Calculated properties

| Compound | Space group | Theory | Remark | Result |
|---|---|---|---|---|
| W4GeSi7 | P4/mmm | DFT-r2SCAN | - | unit-cell volume 165.6 Å³; number of atoms in the cell 12 |
| C36H34O4 | P-1 | r²SCAN+rVV10 | - | volume of the conventional unit cell (Z = 1) 641.6 Å³ |
| GeHf2SnO8 | P-4m2 | DFT-PBEsol | - | unit cell volume (12 atoms) 325.8 Å³; volume per atom 27.15 Å³ |
| RuCu | P4mm | HSE12 | - | volume of the unit cell (Z = 3) 76.56 Å³ |
| MnAl | P4/mmm | DFT-r2SCAN | doubtful | unit-cell volume 27.78 Å³; number of atoms in the cell 2; volume per atom 13.89 Å³ |
| LiCo2H2 | P-3m1 | DFT-r2SCAN | - | volume of the conventional unit cell (5 atoms) 38.50 Å³; volume per atom 7.700 Å³ |
| Mg4Sn2SiGeN8 | P1 | SevenNet-l3i5 (machine-learned potential) | - | volume of the conventional unit cell 206.2 Å³; number of formula units Z 1 |
| Ti | I4/mmm | PET-OMat-S (machine-learned potential) | - | volume of the unit cell (2 atoms) 34.44 Å³ |
| K2NaGaH6 | Fm-3m | r²SCANh | - | cell volume (40 atoms) 521.2 Å³; volume per atom 13.03 Å³ |
| NaO3I | R3m | DFT-PBEsol | - | unit cell volume (hexagonal axes, Z = 3) 253.0 Å³; volume per atom 16.87 Å³ |
| B2 MgAu | Pm-3m | optB88-vdW | - | unit cell volume 35.73 Å³; number of atoms in the cell 2 |
| LaPb2NbO6 | P4/mmm | SevenNet-0 (machine-learned potential) | - | cell volume 165.3 Å³; number of formula units Z 1 |
| Ag4Br3I | Pm-3m | DFT-PBEsol | - | unit cell volume 191.0 Å³; number of formula units Z 1; volume per atom 23.88 Å³ |
| Rb7La2Co3 | R-3m | DFT-r2SCAN | - | unit-cell volume (hexagonal axes, Z = 3) 2179 Å³; volume per atom 60.52 Å³ |
| Cd4SSe2Te | P2/m | PET-OMAD-S (machine-learned potential) | - | conventional cell volume 183.3 Å³; number of formula units Z 1 |
| Cs2HgZn2Br6 | P-1 | r²SCAN+rVV10 | - | conventional cell volume (11 atoms) 403.3 Å³ |